Calculations on phosgenite (lead carbonate chloride) with r²SCAN yield a bulk modulus of 46 GPa.
With r²SCAN, we obtain for WCoNi (Imm2) a bulk modulus of 265 GPa.
Calculations on Zr6NiSn2H10 (P-62c) with r²SCAN yield a bulk modulus of 128 GPa.
Calculations on scandium hafnium nitride (Sc2HfN3) (P-3m1) with PBEsol yield a bulk modulus of 233 GPa.
Calculations on ZnRh2Se4 (Fd-3m) with r²SCAN yield a bulk modulus of 95 GPa.
Calculations on LiLa3SnTe3 (Cc) with r2SCAN+rVV10 yield a bulk modulus of 47 GPa.
Calculations on FeB3F12 (P63/m) with r2SCAN+U+rVV10 yield a bulk modulus of 27 GPa.
With r²SCAN, we obtain for ordered Hf1.5Zr0.5Pd (P4mm) a bulk modulus of 140 GPa.
Calculations on Ba12PtAu6 intermetallic (R-3) with r²SCAN yield a bulk modulus of 21 GPa.
Calculations on manganese aluminum telluride (MnAl2Te4) (P-42m) with r2SCAN+rVV10 yield a bulk modulus of 36 GPa.
With r²SCAN, we obtain for Ti2ZnB2 (Cmmm) a bulk modulus of 177 GPa.
Calculations on sodium magnesium manganese oxide (Na3MgMn2O6) (P1) with r2SCAN+U yield a bulk modulus of 119 GPa.
Calculations on AgBaTeF (P4/nmm) with r2SCAN+rVV10 yield a bulk modulus of 49 GPa.
Calculations on Na7Be8MnSiO4(AsO4)7 (C2) with r²SCAN yield a bulk modulus of 71 GPa.
With HSE06, we obtain for LiSc2In (Cmcm) a bulk modulus of 58 GPa.
Calculations on indium gallium arsenide (InGa5As6) (P31m) with PET-OMat-S (machine-learned potential) yield a bulk modulus of 55 GPa.
Calculations on SrMnB2O6 (R-3) with r2SCAN+U yield a bulk modulus of 125 GPa.
With PBEsol, we obtain for Ca2SeF2 (P-3m1) a bulk modulus of 65 GPa.
Calculations on NaAg5Si3O9 (P21/c) with r²SCAN yield a bulk modulus of 53 GPa.
Calculations on MnZnSb (P21/m) with r²SCAN yield a bulk modulus of 58 GPa.
Calculations on SrMgIn2Al intermetallic (I-4m2) with r²SCAN yield a bulk modulus of 46 GPa.
With r2SCAN+rVV10, we obtain for PF5 (P63/mmc) a bulk modulus of 15 GPa.
Calculations on Sc6Ge2TeS3 (C2/m) with r²SCAN yield a bulk modulus of 84 GPa.
Calculations on inverse Heusler CoFe2Si with r²SCAN yield a bulk modulus of 216 GPa.